Crystal & Space group & Case & Method & Remark & Result \\
\hline
ZrV$_2$S$_5$Se & Cm, #8 & - & rVV10 & without LO-TO splitting & top optical phonon 368 cm⁻¹ \\
ordered Cs$_{0.5}$K$_{1.5}$Te & Pmc2$_1$, #26 & - & r²SCAN+rVV10 & - & field gradient Vzz (Cs) 5.84 ×10²¹ V/m²; field gradient's asymmetry (Cs) 0.08; quadrupole coupling size (Cs) 0.484 MHz; highest NQR line (Cs) 0.104 MHz \\
Mg$_3$BN$_3$ & P6$_3$/mmc, #194 & Si incorporated on the B sublattice (Si$_\text{B}$), at the allowed chemical potentials that minimize its formation energy & r²SCAN with HSE06 band edges & - & formation energy with Fermi level at valence band top (charge +1) 2.75 eV; formation energy with Fermi level at valence band top (charge 0) 3.28 eV; formation energy with Fermi level at valence band top (charge -1) 4.79 eV \\
Li3Sc3HfSe8 & R-3m & - & r2SCAN & - & mean Bader basin volume (Li) 3.9 Å³; mean Bader basin volume (Sc) 10.7 Å³; mean Bader basin volume (Hf) 13.1 Å³; mean Bader basin volume (Se) 34.1 Å³ \\
CoNiMn$_2$ & P$\bar{6}$m2, #187 & - & r²SCAN+rVV10 & - & calculated band gap 0.0 eV \\
Ag$_{6}$Au$_{2}$TeSe$_{3}$ & R3, #146 & - & r2SCAN & - & density 8.414 g/cm³; mean distance to the nearest neighbour 2.643 Å; lattice constant a 7.473 Å; lattice constant c 17.21 Å; mean distance from Se to its 7 nearest neighbours 2.791 Å; mean distance from Te to its 7 nearest neighbours 2.866 Å \\
Sr$_2$RhIrGa$_4$ & Amm2, #38 & - & r2SCAN & - & states at the Fermi level 0.47 per eV per atom \\
Co$_4$MnFe$_3$ & Im$\bar{3}$m, #229 & - & PBEsol & - & bulk modulus 216 GPa \\